First-principles data

cubic ThTe (100) grown on cubic PbSe (100) was studied in r2SCAN+rVV10, where its shortest interatomic distance across the interface equals 2.95 Å and its interface dipole (ID) equals -0.104 eV.

tetragonal TaMoN (001) grown on cubic SrTe (100) was studied in r2SCAN+rVV10, where its shortest interatomic distance across the interface equals 2.93 Å and its interface dipole (ID) equals 0.0455 eV.

cubic Pt (111) grown on tetragonal RbAgO (110) was studied in r2SCAN+rVV10, where its shortest interatomic distance across the interface equals 2.28 Å and its interface dipole (ID) equals 3.51 eV.

Within r2SCAN+rVV10, cubic YNi2 (110) grown on cubic ZnTe (110) is found to have a shortest interatomic distance across the interface of 2.29 Å and an interface dipole (ID) of -0.22 eV.

Within r2SCAN+rVV10, Cmcm YGe3(010) on Pnma LaAsTe(001) is found to have a shortest interatomic distance across the interface of 2.89 Å and an interface dipole (ID) of -1.06 eV.

Im-3m Fe(100) on I4/mmm OsAl2(001) was studied in r2SCAN+rVV10, where its shortest interatomic distance across the interface equals 2.35 Å and its interface dipole (ID) equals 0.56 eV.

Within r2SCAN+rVV10, cubic La2Sn2O7 (100) grown on hexagonal GaN (11-20) is found to have a shortest interatomic distance across the interface of 1.87 Å.

cubic YSe (100) grown on tetragonal AlGaAs2 (001) [zincblende (100)] was studied in r2SCAN+rVV10, where its shortest interatomic distance across the interface equals 2.86 Å and its interface dipole (ID) equals -0.92 eV.

Within r2SCAN+rVV10, trigonal Ni2In3 (01-11) grown on cubic Ge (100) is found to have a shortest interatomic distance across the interface of 2.29 Å and an interface dipole (ID) of -0.232 eV.

P-4m2 Ga2AsP(112) [zincblende (110)] on Cmcm InPO4(001) was studied in r2SCAN+rVV10, where its shortest interatomic distance across the interface equals 1.64 Å and its interface dipole (ID) equals 0.394 eV.

hexagonal Pm (0001) grown on tetragonal CdZnTe2 (112) [zincblende (110)] was studied in r2SCAN+rVV10, where its shortest interatomic distance across the interface equals 2.89 Å and its interface dipole (ID) equals -0.673 eV.

cubic TiRu (110) grown on rhombohedral KDyS2 (10-14) was studied in r2SCAN+rVV10, where its shortest interatomic distance across the interface equals 2.51 Å and its interface dipole (ID) equals 1.93 eV.

Within r2SCAN+rVV10, orthorhombic Cu2SnTe3 (010) grown on orthorhombic GdAlO3 (001) is found to have a shortest interatomic distance across the interface of 2.00 Å and an interface dipole (ID) of 0.20 eV.

tetragonal W5Si3 (100) grown on tetragonal ThSiO4 (110) was studied in r2SCAN+rVV10, where its shortest interatomic distance across the interface equals 2.07 Å and its interface dipole (ID) equals 0.463 eV.

P4/mbm V3B2(100) on C2/c Ba2ZnO3(001) was studied in r2SCAN+rVV10, where its shortest interatomic distance across the interface equals 1.92 Å and its interface dipole (ID) equals 2.45 eV.

orthorhombic RuB2 (001) grown on tetragonal Ba2PbO4 (110) was studied in r2SCAN+rVV10, where its shortest interatomic distance across the interface equals 1.44 Å and its interface dipole (ID) equals -0.308 eV.

cubic Ag (110) grown on orthorhombic Ca3AsN (100) was studied in r2SCAN+rVV10, where its shortest interatomic distance across the interface equals 2.16 Å and its interface dipole (ID) equals 2.45 eV.

Within r2SCAN+rVV10, tetragonal MgAs4 (100) grown on cubic Cu3NbS4 (110) is found to have a shortest interatomic distance across the interface of 2.30 Å.

C2/m NbTe2(20-1) on F-43m SiC(110) was studied in r2SCAN+rVV10, where its shortest interatomic distance across the interface equals 2.26 Å and its interface dipole (ID) equals -0.05 eV.

cubic TiN (100) grown on cubic K2PdCl6 (100) was studied in r2SCAN+rVV10, where its shortest interatomic distance across the interface equals 2.40 Å and its interface dipole (ID) equals -2.12 eV.

trigonal SiO2 (01-11) grown on cubic RbH (110) was studied in r2SCAN+rVV10, where its shortest interatomic distance across the interface equals 1.48 Å.

orthorhombic Zn2SnO4 (001) [spinel (100)] grown on tetragonal CdSnAs2 (100) was studied in r2SCAN+rVV10, where its shortest interatomic distance across the interface equals 1.86 Å.

Fm-3m Pt(110) on Pnma YScO3(100) was studied in r2SCAN+rVV10, where its shortest interatomic distance across the interface equals 2.01 Å and its interface dipole (ID) equals 1.10 eV.

cubic Ir (110) grown on cubic RuSi (110) was studied in r2SCAN+rVV10, where its shortest interatomic distance across the interface equals 2.42 Å and its interface dipole (ID) equals -0.18 eV.